Simulation summary

K2GaI3 (Immm)
functional: r²SCAN + SOC
energy separation of the spin-split valence bands: 0.00 meV
valence-band spin-splitting constant: 0.00 eV Å
conduction band spin-splitting energy: 0.00 meV
conduction-band spin-splitting constant α: 0.00 eV Å

RbAgPb2Br6 (R3)
functional: r²SCAN + SOC
energy separation of the spin-split valence bands: 21 meV
valence-band spin-splitting constant: 0.32 eV Å
conduction band spin-splitting energy: 310 meV
conduction-band spin-splitting constant α: 1.6 eV Å

ilmenite-type LiNbO3 (R-3)
functional: r²SCAN + SOC
energy separation of the spin-split valence bands: 0.00 meV
valence-band spin-splitting constant: 0.00 eV Å
conduction band spin-splitting energy: 0.00 meV
conduction-band spin-splitting constant α: 0.00 eV Å

KSrHgSb (F-43m)
functional: r²SCAN + SOC
energy separation of the spin-split valence bands: 0.00 meV
conduction band spin-splitting energy: 0.00 meV
conduction-band spin-splitting constant α: 0.28 eV Å

C13H12Cl3N3Zn (P-1)
functional: r²SCAN + SOC
energy separation of the spin-split valence bands: 0.00 meV
valence-band spin-splitting constant: 0.00 eV Å
conduction band spin-splitting energy: 0.00 meV
conduction-band spin-splitting constant α: 0.00 eV Å

In2TeO6 (P42/mnm)
functional: r²SCAN + SOC
energy separation of the spin-split valence bands: 0.00 meV
valence-band spin-splitting constant: 0.00 eV Å
conduction band spin-splitting energy: 0.00 meV
conduction-band spin-splitting constant α: 0.00 eV Å

Cs2Rb2P2O7 (C2/m)
functional: r²SCAN + SOC
energy separation of the spin-split valence bands: 0.00 meV
valence-band spin-splitting constant: 0.00 eV Å
conduction band spin-splitting energy: 0.00 meV
conduction-band spin-splitting constant α: 0.00 eV Å

Rb2PbGeI6 (Fm-3m)
functional: r²SCAN + SOC
energy separation of the spin-split valence bands: 0.00 meV
valence-band spin-splitting constant: 0.00 eV Å
ΔSO (conduction band): 0.96 eV
conduction band spin-splitting energy: 0.00 meV
conduction-band spin-splitting constant α: 0.00 eV Å

Ba4ZrN4 (P-1)
functional: r²SCAN + SOC
energy separation of the spin-split valence bands: 0.00 meV
valence-band spin-splitting constant: 0.00 eV Å
conduction band spin-splitting energy: 0.00 meV
conduction-band spin-splitting constant α: 0.00 eV Å

K3CuH4 (Pmmn)
functional: r²SCAN + SOC
energy separation of the spin-split valence bands: 0.00 meV
valence-band spin-splitting constant: 0.00 eV Å
conduction band spin-splitting energy: 0.00 meV
conduction-band spin-splitting constant α: 0.00 eV Å

Na3(NO3)(SO4)·H2O (P21/m)
functional: r²SCAN + SOC
energy separation of the spin-split valence bands: 0.00 meV
valence-band spin-splitting constant: 0.00 eV Å
conduction band spin-splitting energy: 0.00 meV
conduction-band spin-splitting constant α: 0.00 eV Å

plumboselite (Pb3O2(SeO3))
functional: r²SCAN + SOC
energy separation of the spin-split valence bands: 0.00 meV
conduction band spin-splitting energy: 0.00 meV
conduction-band spin-splitting constant α: 0.06 eV Å

TlTaOBr2Cl2 (C2)
functional: r²SCAN + SOC
energy separation of the spin-split valence bands: 0.00 meV
conduction band spin-splitting energy: 0.00 meV

TlCuTc2O8 (C2/m)
functional: r²SCAN + SOC
energy separation of the spin-split valence bands: 0.00 meV
valence-band spin-splitting constant: 0.00 eV Å
conduction band spin-splitting energy: 0.00 meV
conduction-band spin-splitting constant α: 0.00 eV Å

SnSi2S6 (C2/c)
functional: r²SCAN + SOC
energy separation of the spin-split valence bands: 0.00 meV
valence-band spin-splitting constant: 0.00 eV Å
conduction band spin-splitting energy: 0.00 meV
conduction-band spin-splitting constant α: 0.00 eV Å

Cs3SbSe3 (P213)
functional: r²SCAN + SOC
energy separation of the spin-split valence bands: 12 meV
valence-band spin-splitting constant: 0.15 eV Å
conduction band spin-splitting energy: 28 meV